First-principles data

Crystal & Symmetry & Theory & Result \\
\hline
Ta$_2$CN & P6$_3$/mmc & r²SCAN & unit cell volume 88.80 Å³; number of atoms in the cell 8 \\
Al$_4$Sb$_3$As & P2$_1$ & PET-OMAD-S+D3(BJ) (machine-learned potential) & unit cell volume 383.2 Å³; number of atoms in the cell 16 \\
Pd$_9$Ni$_2$Au & P4/mmm & GGA-PBEsol & unit cell volume (12 atoms) 169.6 Å³ \\
Sr$_2$SH$_2$ & P$\bar{3}$m1 & GGA-PBEsol & unit cell volume (Z = 1) 101.6 Å³; volume per atom 20.33 Å³ \\
CuAuCdGeS$_3$Te & P1 & r2SCAN+D3(BJ) & unit cell volume 181.1 Å³; number of atoms in the cell 8; volume per atom 22.64 Å³ \\
CaZnSe$_2$ & P3m1 & r2SCAN+rVV10 & unit cell volume (Z = 1) 99.12 Å³ \\
LiScPb$_2$O$_6$ & R3 & r2SCAN+rVV10 & unit cell volume (hexagonal axes, 30 atoms) 371.8 Å³ \\
xenotime YPO4 & I41/amd & GGA-PBE & unit cell volume 294.7 Å³; number of formula units Z 4 \\
Sc$_2$CoSiGe & C2/m & r²SCAN & unit cell volume (Z = 4) 326.7 Å³ \\
GeSi2O6 & Fdd2 & r²SCAN & unit cell volume (Z = 8) 1084 Å³ \\
In2AlAsSb2 & Imm2 & PET-OMAD-S (machine-learned potential) & unit cell volume 363.3 Å³; number of formula units Z 2; volume per atom 30.27 Å³ \\
wurtzite lithium bromide & - & PET-OMAD-S (machine-learned potential) & unit cell volume (Z = 2) 97.96 Å³ \\
α-PbO2-type germanium(IV) oxide & - & GGA-PBEsol & unit cell volume (Z = 4) 110.8 Å³; volume per atom 9.231 Å³ \\
BaPt2P & I41/amd & r2SCAN+rVV10 & unit cell volume 413.4 Å³; number of atoms in the cell 16; volume per atom 25.84 Å³ \\
ytterbium hexaboride & Pm$\bar{3}$m & BLYP & unit cell volume (Z = 1) 71.47 Å³ \\
LaH2Cl & R-3m & PET-OMat-S+D3(BJ) (machine-learned potential) & unit cell volume (hexagonal axes, 24 atoms) 404.4 Å³ \\
strontium pernitride & I4/mmm & r²SCAN & unit cell volume (6 atoms) 92.52 Å³ \\
Li$_9$NSe$_3$ & Pm$\bar{3}$m & r²SCAN & unit cell volume 183.2 Å³; number of atoms in the cell 13 \\
ScYN$_2$ & P4/mmm & r²SCAN & unit cell volume (Z = 1) 52.68 Å³ \\
Mg$_2$Pb$_6$Te$_5$SSe$_2$ & P1 & MACE-MPA-0 (machine-learned potential) & unit cell volume 506.5 Å³; number of atoms in the cell 16 \\
MgTi$_2$Co$_3$ & P4/mmm & GGA-PBEsol & unit cell volume 77.26 Å³; number of formula units Z 1 \\
In$_3$Al$_3$P$_5$As & P3m1 & r²SCAN & unit cell volume 281.4 Å³; number of atoms in the cell 12 \\
titanium(IV) oxide & P6$_2$22 & PET-MAD-S 1.6 (machine-learned potential) & unit cell volume 177.8 Å³; number of atoms in the cell 9 \\
HgPt(CN)2 & Immm & r2SCAN+D4 & unit cell volume 183.4 Å³; number of formula units Z 2; volume per atom 15.28 Å³ \\